| Crystal | Symmetry | Functional | Result |
|---|---|---|---|
| KAuSe2 | P4/mbm | optB88-vdW | conventional cell volume (8 atoms) 218.8 Å³ |
| Sc32GeSb31 | Im-3m | DFT-r2SCAN | conventional cell volume 3022 Å³; number of atoms in the cell 128 |
| AuCu4Sn3 | Pmm2 | HISS+SOC | conventional cell volume (8 atoms) 145.7 Å³ |
| Ni2PdCuIn8 | P422 | optPBE-vdW | conventional cell volume (12 atoms) 243.2 Å³ |
| TbZrSb | I4/mmm | SevenNet-0 (machine-learned potential) | conventional cell volume (Z = 4) 308.1 Å³ |
| rock-salt CaTe | - | r2SCAN+rVV10 | conventional cell volume 255.8 Å³; number of atoms in the cell 8 |
| NaHfI5 | P-1 | DFT-r2SCAN | conventional cell volume 584.4 Å³; number of atoms in the cell 14; volume per atom 41.74 Å³ |
| CaRh2Ge2 | P4/nmm | DFT-r2SCAN | conventional cell volume (10 atoms) 178.1 Å³ |